Calculated properties

Task: estimate the vdW-DF2 result for Ag5IO6 (pentasilver orthoperiodate) in R-3c.
Answer: unit cell volume (hexagonal axes, Z = 6) 1108 Å³

Q: What does DFT-r2SCAN give for Zr3Co in Cmcm?
A: The unit cell volume (Z = 4) is 319.0 Å³.

Q: What does DFT-r2SCAN give for RaPbSn in P3m1?
A: The unit cell volume (Z = 1) is 118.1 Å³.

Task: estimate the rVV10 result for HfPtSSe3 in Pm.
Answer: unit cell volume (Z = 1) 138.4 Å³ and volume per atom 23.07 Å³

Task: estimate the PET-OMat-S+D3(BJ) (machine-learned potential) result for C6H4ClNO2 in P1.
Answer: unit cell volume (14 atoms) 153.2 Å³

Q: What does DFT (LDA) give for β-mercuric sulfide?
A: The unit cell volume is 197.5 Å³, the number of formula units Z is 4 and the volume per atom is 24.69 Å³.

Q: What does SevenNet-0 (machine-learned potential) give for NbNi4 in I4/m?
A: The unit cell volume (10 atoms) is 120.2 Å³ and the volume per atom is 12.02 Å³.

Q: What does DFT-r2SCAN give for VRu7 in P-6m2?
A: The unit cell volume is 107.5 Å³ and the number of formula units Z is 1.

Task: estimate the DFT-r2SCAN result for NbFe6Ge6 in P6/mmm.
Answer: unit cell volume (Z = 1) 176.9 Å³ and volume per atom 13.61 Å³

Q: What does DFT-r2SCAN give for Ti6PdSn in Pm-3?
A: The unit cell volume (Z = 1) is 135.4 Å³ and the volume per atom is 16.92 Å³.

Task: estimate the DFT-r2SCAN result for KSnBi in P63mc.
Answer: unit cell volume (Z = 2) 232.4 Å³

Q: What does DFT-PBE give for TiW2 in Fmmm?
A: The unit cell volume is 194.2 Å³ and the number of formula units Z is 4.

Task: estimate the vdW-DF2 result for kesterite copper zinc tin selenide.
Answer: unit cell volume (16 atoms) 422.5 Å³ and volume per atom 26.41 Å³

Task: estimate the DFT-r2SCAN result for In2BiSb in P4mm (remark: doubtful: it relaxed to a cell whose proportions differ from the given one's by over 8%).
Answer: unit cell volume (Z = 1) 123.4 Å³ and volume per atom 30.85 Å³

Q: What does DFT-r2SCAN give for perovskite PbRuO3 in Pnma?
A: The unit cell volume (Z = 4) is 247.6 Å³.

Q: What does DFT-PBEsol give for In3Sb2Te in P63/mmc?
A: The unit cell volume is 337.4 Å³ and the number of formula units Z is 2.

Q: What does PET-OMAD-S (machine-learned potential) give for Nb4C3 in R-3m?
A: The unit cell volume (hexagonal axes, 21 atoms) is 257.5 Å³.

Task: estimate the PET-MAD-S 1.6 (machine-learned potential) result for CdTe in P42/mnm.
Answer: unit cell volume (8 atoms) 296.3 Å³

Task: estimate the DFT-HSE06 result for Ag3Cu in I4/mmm.
Answer: unit cell volume 131.2 Å³ and number of atoms in the cell 8

Q: What does DFT-r2SCAN give for Mg3Sc2Si3O12 in I-42d?
A: The unit cell volume (Z = 4) is 841.6 Å³.

Q: What does r2SCAN+rVV10 give for Pb4O2SBr2 in C2/m?
A: The unit cell volume (Z = 2) is 454.1 Å³.

Task: estimate the DFT-r2SCAN result for LiPd4H3 in Immm.
Answer: unit cell volume (Z = 2) 163.5 Å³

Q: What does DFT-r2SCAN give for CuVO4 in Imma?
A: The unit cell volume (24 atoms) is 260.9 Å³.

Q: What does BLYP give for Mg5PdGa in P4/mmm?
A: The unit cell volume (7 atoms) is 148.3 Å³.

Q: What does DFT (LDA) give for h-boron nitride?
A: The unit cell volume is 34.38 Å³ and the number of formula units Z is 2.

Task: estimate the DFT-PBEsol result for MgInSnBi in P4mm.
Answer: unit cell volume (4 atoms) 104.7 Å³

Task: estimate the DFT-PBEsol result for Lu6TaO12 in R-3.
Answer: unit cell volume (hexagonal axes, 57 atoms) 721.4 Å³ and volume per atom 12.66 Å³

Task: estimate the DFT-r2SCAN result for Ti3AgS6 in R-3.
Answer: unit cell volume (hexagonal axes, Z = 3) 588.0 Å³ and volume per atom 19.60 Å³

Q: What does PET-MAD-S 1.6 (machine-learned potential) give for PbMg3SeTe3 in P3m1?
A: The unit cell volume is 276.6 Å³ and the number of atoms in the cell is 8.

Q: What does DFT-r2SCAN give for TlAsS2 in R-3m?
A: The unit cell volume (hexagonal axes) is 274.9 Å³ and the number of atoms in the cell is 12.

Task: estimate the r2SCAN+rVV10 result for La2AcAu3Sb4 in I-42d.
Answer: unit cell volume (Z = 4) 1074 Å³

Task: estimate the DFT-r2SCAN result for Pb2IrO6 in Pbcn.
Answer: unit cell volume 474.1 Å³ and number of atoms in the cell 36